Compound, Symmetry, Functional, Remark, Result
ZrNiSi, P-62m, DFT (r2SCAN), -, conventional cell volume (Z = 3) 133.9 Å³
monoclinic WO3, P21/c, PET-OMat-S (machine-learned potential), doubtful, cell volume 459.3 Å³; number of atoms in the cell 32
Pt2Zr2O, P4/mmm, SevenNet-0 (machine-learned potential), -, cell volume 76.70 Å³; number of atoms in the cell 5
Y2Zr3Ni2, C2/m, DFT (r2SCAN), -, volume of the unit cell (Z = 2) 305.1 Å³; volume per atom 21.79 Å³
Fr2MoAgBr6, Fm-3m, r2SCANh, -, conventional cell volume 1325 Å³; number of atoms in the cell 40
Cd5STe4, C2/m, DFT (r2SCAN), -, volume of the unit cell 537.3 Å³; number of formula units Z 2
CdZr2N, R3m, vdW-DF2, -, "volume of the unit cell (hexagonal axes, Z = 3) 226.1 Å³"
KAgSe, P63/mmc, PET-MAD-S 1.6 (machine-learned potential), -, unit cell volume 164.9 Å³; number of atoms in the cell 6
CdZn5O6, P3m1, SevenNet-l3i5 (machine-learned potential), -, volume of the unit cell (Z = 1) 157.4 Å³
Tl2Ac2ZrSe6, C2/m, r2SCAN+rVV10, -, unit cell volume 729.7 Å³; number of formula units Z 2
KNaWF6, P-31c, r2SCAN+U, -, unit cell volume (Z = 2) 311.2 Å³
Cu2CdWO4, I4mm, DFT (r2SCAN), -, unit-cell volume 254.8 Å³; number of atoms in the cell 16
MgCdPbSiPAs3, P1, LAK, -, cell volume (8 atoms) 215.4 Å³
MgSnS2, P4/mmm, PET-OMAD-S (machine-learned potential), -, conventional cell volume (Z = 1) 83.58 Å³; volume per atom 20.89 Å³
Mg2Hf2Zr, I4/mmm, vdW-DF3-opt1, -, unit cell volume 216.8 Å³; number of atoms in the cell 10
Co6HfGe4, P-6m2, PET-OMat-S (machine-learned potential), -, volume of the conventional unit cell (Z = 1) 142.8 Å³